compound & symmetry & case & theory & result \\
\hline
rhombohedral CaGd$_2$Cu$_2$Al$_7$ & R$\bar{3}$m, rhombohedral & - & r2SCAN & states at the Fermi level 0.34 per eV per atom \\
monoclinic BaSb$_2$O$_4$ & C2/m, monoclinic & - & r2SCAN and r2SCAN+rVV10 & highest polar longitudinal frequency 740 cm-1 \\
K2SnCl4·H2O & Pnma & - & r2SCAN & shear modulus 7.9 GPa; Young's modulus 19.9 GPa; Poisson ratio 0.26; density 2.60 g/cm³; hydrostatic bulk modulus 12.4 GPa; universal anisotropy index 0.81 \\
tetragonal TiCuSn$_4$ & P4/mcc, tetragonal & - & r2SCAN & field gradient Vzz (Ti) -1.78 ×10²¹ V/m²; field gradient's asymmetry (Ti) 0.00; quadrupole coupling size (Ti) 10.7 MHz; highest NQR line (Ti) 2.28 MHz; field gradient Vzz (Cu) -0.92 ×10²¹ V/m²; field gradient's asymmetry (Cu) 0.00 \\
monoclinic HfO2 & P21/c & Mg on Hf's site next to S on O's site & PBE0 & transition level above valence band (+2/0) 2.92 eV; transition level above valence band (0/-2) 2.98 eV \\
monoclinic Li$_2$Pb$_2$Se$_3$ & C2/m, monoclinic & - & r2SCAN & volume 25.9 Å³ per atom \\
VPt & P4/mmm & - & r2SCAN & mean Bader charge (V) 1.12 e; mean Bader charge (Pt) -1.12 e \\
hexagonal Ti$_4$GeC$_2$S & P$\bar{6}$m2, hexagonal & - & r2SCAN & states at the Fermi level 0.41 per eV per atom \\